{"compound": "BiRhI6", "space_group": "C2", "method": "rVV10", "unit cell volume [Å³]": 619.3, "number of formula units Z": 2}
{"compound": "Y3Pd2Si4", "space_group": "C2/m", "method": "r2SCAN", "cell volume [Å³]": 353.9, "number of atoms in the cell": 18, "volume per atom [Å³]": 19.66}
{"compound": "ScHfZnGa", "space_group": "P4mm", "method": "r²SCAN+rVV10", "volume of the unit cell [Å³]": 71.59, "number of formula units Z": 1}
{"compound": "sodium azide", "space_group": "R-3m", "method": "r2SCAN", "conventional cell volume (hexagonal axes, 12 atoms) [Å³]": 170.3, "volume per atom [Å³]": 14.19}
{"compound": "WCo", "space_group": "P-1", "method": "r2SCAN", "conventional cell volume (4 atoms) [Å³]": 51.25, "volume per atom [Å³]": 12.81}
{"compound": "HfIr", "space_group": "Cmcm", "method": "r2SCAN", "unit-cell volume (8 atoms) [Å³]": 142.1}
{"compound": "Si5Ge3", "space_group": "Cm", "method": "Tersoff (force field)", "unit-cell volume [Å³]": 353.7, "number of formula units Z": 2, "volume per atom [Å³]": 22.11}
{"compound": "Sr2ZnSb2", "space_group": "Cmc21", "method": "r2SCAN", "cell volume (Z = 4) [Å³]": 647.2}
{"compound": "Sn2SSe", "space_group": "R-3m", "method": "LDA", "unit cell volume (hexagonal axes) [Å³]": 292.6, "number of atoms in the cell": 12}
{"compound": "LuCrB4", "space_group": "Pbam", "method": "r²SCAN+rVV10", "conventional cell volume (24 atoms) [Å³]": 224.4}
{"compound": "KCoF3", "space_group": "P4/mmm", "method": "MACE-MPA-0 (machine-learned potential)", "cell volume V (5 atoms) [Å³]": 71.40}
{"compound": "ilmenite-type lithium metaniobate", "space_group": "R-3", "method": "PBE", "volume of the conventional unit cell (hexagonal axes, 30 atoms) [Å³]": 349.6}